crystal, space group, system, theory, remark, result
La2ZnTiO6, P21/c, Zn vacancy, HSE06, -, (2+/2-) defect level above the top of the valence band 0.81 eV; (2+/2-) defect level below the bottom of the conduction band 3.88 eV
SrNb2O4, "Pbcm, orthorhombic", -, HSE06, -, V/N 13 Å³/atom
ScAlGe, "Pnma, orthorhombic", -, r²SCAN, -, reflectance at 450 nm 51 %; reflectance at 550 nm 51 %; reflectance at 633 nm 53 %; reflectance at 650 nm 53 %
Na5InCl8, "Cmmm, orthorhombic", -, HSE06, -, calculated bandgap 5.2 eV
brownmillerite-type dicalcium aluminate, -, "nitrogen incorporated on the oxygen sublattice, 8c site at fractional coordinates (0.14, 0.06, 0.48), growth optimized for forming this defect", r2SCAN with HSE06 band edges, further charges may be stable, "E_f(q = +3, EF = E_VBM) 0.82 eV; E_f(q = +2, EF = E_VBM) 0.67 eV; E_f(q = +1, EF = E_VBM) 1.50 eV; E_f(q = 0, EF = E_VBM) 2.23 eV; E_f(q = -1, EF = E_VBM) 4.25 eV"
Si2(CN2)N2, "Aea2, orthorhombic", "iron at an interstitial site, Δμ from equilibrium with the host's decomposition products", r2SCAN with HSE06 band edges, -, "E_f(q = +3, EF = E_VBM) -1.33 eV; E_f(q = +2, EF = E_VBM) -1.75 eV; E_f(q = +1, EF = E_VBM) 0.14 eV; E_f(q = 0, EF = E_VBM) 3.23 eV; E_f(q = -1, EF = E_VBM) 6.78 eV; E_f(q = -2, EF = E_VBM) 11.23 eV"
monoclinic Co2Al9(101)/tetragonal AlGaAs2(100) [zincblende (110)], -, -, r2SCAN+rVV10, -, shortest interfacial contact distance 2.31 angstrom; potential step due to the interface dipole -0.38 eV
CrFeAs, P-62m, -, r²SCAN, -, bulk modulus B 79 GPa
B6C, "R-3m, rhombohedral", absolute temperature 600 K, r²SCAN, -, force from third-order IFCs as % of that from second-order IFCs at classical thermal displacements 18; percentage share of four-phonon interactions in the scattering of heat-conducting phonons 4; coherence contribution to lattice thermal conductivity in percent 2
W3MoS2Se6, Cm, "neutral Se interstitial, 24-atom cell", r2SCAN+D3(BJ), "doubtful: the cells may differ in a second way, such as a distortion that only some of them made, so their differences needn't come from the stated change", maximum host-atom displacement 1.046 angstrom
V4AlSiC2, "P-6m2, hexagonal", -, r²SCAN, -, density of states at the Fermi level 0.45 per eV per atom
Y5As4Te, Immm, -, r2SCAN+rVV10, -, intraband plasma frequency 3.22 eV; rms band velocity at the Fermi level 7.41 ×10⁵ m/s; product of electrical resistivity ρ and carrier mean free path λ 36.1 ×10⁻¹⁶ Ω m²; min. plasma freq. 2.71 eV; highest plasma frequency ωp in any direction 3.59 eV; figure of merit ρλ along the optimal transport axis 29.5 ×10⁻¹⁶ Ω m²
K2GeAs2, "Ibam, orthorhombic", "arsenic self-interstitial, at the chemical potential limit most favorable to the defect", r2SCAN+rVV10 with HSE06 band edges, -, defect formation energy E^f for a mid-gap Fermi level 1.05 eV
Ba3PTe, "P21/m, monoclinic", -, r2SCAN+rVV10, "metallic, and in good metals electrons carry most of the heat", B/G 2.28; longitudinal sound velocity vL 3.17 km/s; shear wave velocity 1.67 km/s; Debye sound velocity vD 1.86 km/s; Debye temperature 158 K; minimum lattice thermal conductivity κ_min 0.29 W/mK
Sr6Ca2Co3Fe5O24, P2, -, HSE06, -, calculated single-spin-channel band gap 1.84 eV
ordered Cs0.5Rb1.5CdPb, "Pm, monoclinic", -, HSE06, -, calculated Eg^dir 0.54 eV; calculated Eg^SOC 0.35 eV; calculated spin-orbit-corrected direct band-gap energy 0.61 eV
CoSe (cobalt(II) selenide), "P-3m1, trigonal", -, HSE06, -, calculated bandgap 2.0 eV
Cs2KCeBr6, "Fm-3m, cubic", -, r2SCAN+U, -, highest nuclear quadrupole resonance frequency of bromine 13.5 MHz
SrCaNF, "R3m, rhombohedral", vacancy on the strontium sublattice, r2SCAN with HSE06 band edges, -, (4+/3+) defect level above the top of the valence band 0.85 eV; (4+/3+) defect level below the bottom of the conduction band 2.00 eV; (+/-) defect level above the top of the valence band 1.15 eV; (+/-) defect level below the bottom of the conduction band 1.70 eV; (-/2-) defect level above the top of the valence band 1.18 eV; (-/2-) defect level below the bottom of the conduction band 1.67 eV
Hf2BBi, P63/mmc, -, r²SCAN, -, average volume of hafnium atoms by Bader partitioning 14.6 Å3; average volume of boron atoms by Bader partitioning 17.1 Å3; average volume of bismuth atoms by Bader partitioning 30.6 Å3
Ca2RhIr3Ge4, "P-4m2, tetragonal", -, r²SCAN, -, CIELAB lightness L* 79; redness (a*) 3; colour coordinate b* 6; CIELAB chroma C* 6
"InAs0.4375P0.5625/In0.875Ga0.125P interface, pseudomorphic on InP(110)", -, -, HSE06 + spin-orbit coupling, -, CBM of the second layer relative to the first layer 0.119 eV; VBM of the first layer relative to the second layer 0.275 eV; calculated bandgap of the first layer 0.919 eV; calculated bandgap of the second layer 1.314 eV
Sr2Ru2NiIrAs4, "C222, orthorhombic", -, r²SCAN, -, lowest zone-center optical phonon frequency (negative if imaginary) 44.86 cm⁻¹
CuSnAsTe, R3m, -, r2SCAN+rVV10, -, V/N 27 Å³/atom